- tetragonal Al2SiTe (I-42d), gap: HSE06, wavelength: 1550, thickness: 500: r2SCAN with spin-orbit coupling, by independent particles and with the shift to HSE06's gap, at 1550 nm index of refraction at λ = 1550 nm with spin–orbit interaction (if hν is below the direct bandgap) 3.11, optical birefringence at λ = 1550 nm (spin-orbit interaction included, provided ħω is below the direct bandgap) 0.021